formula, symmetry, case, theory, remark, result
Ra3SrCa2Mo2O12, P-4m2, -, r2SCAN, -, conduction-band effective mass parallel to the ab plane 0.93 mₑ; electron effective mass along c 1.0 mₑ
K2UPuTe4 (potassium uranium plutonium telluride), P2/m, -, r2SCAN+rVV10, -, calculated VBM–CBM gap 0.0 eV
MgZnSe2, Pna21, "Li on Zn's site, in the growth that favours it most", r2SCAN+rVV10 with HSE06 band edges, further charges may be stable, E_form (EF at midgap) 0.04 eV
InGa2AlP4, I-4, "Sn substituting for Al, 1 in 5", r2SCAN, -, substitution energy E_sub 2.6 eV
Fm-3m TaC(100)/Im-3m W(100) stack, -, -, r2SCAN+rVV10, -, separation work 6.53 J/m^2; minimum distance across the interface d_min 2.07 angstrom; ΔΦ (TaC relative to W) -0.579 eV
intermetallic ZrPd3Zn2, P4/mmm, -, r2SCAN, -, worst-axis ρ0λ 20.7 ×10⁻¹⁶ Ω m²
Hf2B3 (hafnium boride), Cmcm, -, PBEsol, -, frequency of the lowest Γ-point optical mode (negative values denote imaginary frequencies) 125.9 cm^-1
Fe2ZnC (iron zinc carbide), R-3m, -, r2SCAN, -, atomic volume 11 Å³/atom
KInBr3 (potassium indium bromide), P-3, -, r2SCAN+rVV10, -, C11 27.3 GPa; C12 11.6 GPa; C13 11.5 GPa; C33 29.3 GPa; C44 8.4 GPa; C14 2.6 GPa
ordered CaZr0.5Ti0.5SiO5, P-1, T = 600 K, r2SCAN, -, median mean free path of heat carriers 2.0 nm; median heat-carrier speed 3.5 km/s; median lifetime of the phonons responsible for heat conduction 0.67 ps
Cu2NiSe2, Ibam, -, r2SCAN, -, number of 3d electrons per copper atom in filled states 9.7; EF-referenced center of mass of the occupied Cu 3d partial DOS -2.63 eV; number of 3d electrons per nickel atom in filled states 8.8; EF-referenced center of mass of the occupied Ni 3d partial DOS -2.21 eV; number of 4p electrons per selenium atom in filled states 4.7; EF-referenced center of mass of the occupied Se 4p partial DOS -4.46 eV
intermetallic YFeAl, Pnma, "double counting: fixed, bands: pbesol, kelvin: 600", PBEsol+DMFT at 600 K with a fixed double counting, -, "minimum of the magnetic-ion character at the VBM and at the CBM (DMFT, 0 if gapless or if the gap is set by a wide band) 0.00 %"
W2RhIr, Pmmm, 193Ir Mössbauer spectrum, r2SCAN, -, chemical isomer shift of Ir relative to iridium metal 0.90 mm/s
Ti2Nb2Mo3, C2/m, -, r2SCAN, -, C46 -23.6 GPa
Ni(O2)F, C2221, T = 300 K, r2SCAN+U, -, ω at 50% κph accumulation 73 cm^-1; ω at 90% κph accumulation 245 cm^-1
ZnCr5S8 (zinc chromium sulfide), I-4m2, T = 300 K, r2SCAN, -, intragrain lattice thermal conductivity along a for a grain size of 100 nm 5.9 W m⁻¹ K⁻¹; b-axis lattice thermal conductivity of a single 100 nm grain 5.9 W m⁻¹ K⁻¹; intragranular κ_lat along the c axis (grain size 100 nm) 5.1 W m⁻¹ K⁻¹
PS2, C2/m, -, rVV10, -, frequency of the lowest Γ-point optical mode (negative values denote imaginary frequencies) -216.1 cm^-1
Dy6FeTe2, P-62m, -, r2SCAN+rVV10, -, pressure coefficient of the highest-frequency mode 2.0 cm-1/GPa; −∂ln ν/∂ln V for the topmost phonon mode 0.61; minimum Grüneisen coefficient of vibrational modes with wavenumbers of at least 50 cm-1 0.0; B0 61 GPa
R-3m NaInSe2(10-14) on Fm-3m Na2S(111), -, -, r2SCAN+rVV10, -, separation work 0.37 J/m^2; minimum distance across the interface d_min 2.86 angstrom; interfacial dipole shift 0.74 eV
LaSiO glass (atomic ratio La:Si:O = 18.2:18.2:63.6), -, substitutional carbon on the oxygen site, HSE06, this method missed its lab check; a learned potential made the glass, site-to-site standard deviation of the vertical transition level (-2 → -1) relative to the valence band maximum 0.42 eV
Mg2ZnO3 (magnesium zinc oxide), Cmc21, -, r2SCAN, -, electron DOS effective mass 0.34 mₑ; conduction band effective density of states Nc at 300 K 5e+18 cm⁻³; energy separation between the two lowest conduction bands 4.43 eV; mh* 3.8 mₑ; mdh* 4.2 mₑ; hole effective density of states (Nv) at 300 K 2.1e+20 cm⁻³
SrThN2 (strontium thorium nitride), R-3m, -, r2SCAN, -, rigidity modulus 72 GPa; Young modulus 181 GPa
orthorhombic zinc monoarsenide, -, T = 300 K, r2SCAN, -, median mean free path of heat carriers 89 nm; median heat-carrier speed 2.4 km/s; median lifetime of the phonons responsible for heat conduction 26 ps
intermetallic Ti4Ru5Ga, P4/mmm, -, HSE06, -, calculated VBM–CBM gap 0.0 eV
Ir4Zn2GaAl, P4/mmm, -, r2SCAN+rVV10, -, adhesion energy per unit area on Cu(111) calculated with r2SCAN+rVV10 3.77 J/m^2
ZnBeO2 (zinc beryllium oxide), Pmc21, -, r2SCAN, -, calculated VBM–CBM gap 3.2 eV
intermetallic Ca2La2Ru, P4/mmm, -, PET-OMat-S (machine-learned potential), -, frequency of the lowest Γ-point optical mode (negative values denote imaginary frequencies) -41.74 cm^-1
intermetallic RhHgTl3, C2/m, -, r2SCAN+rVV10, -, total magnetic moment per atom 0.0 μB per atom
BaSr2, Immm, -, r2SCAN, -, closest Ba–Sr contact distance 4.35 angstrom
Ba3ZnN2O, P4/mmm, -, PBEsol, -, calculated smallest direct gap 0.326 eV
ordered YSc0.5In0.5N2, Pmmm, -, PBEsol, -, calculated smallest direct gap 0.595 eV
PdNi5Se8 (palladium nickel selenide), I-4m2, "neutral nickel vacancy defect (6-fold site), 28-atom host supercell, chemical potentials taken from the elemental phases", OFR2, doubtful: it includes the strain energy of another functional's geometry, ΔEf 2.0 eV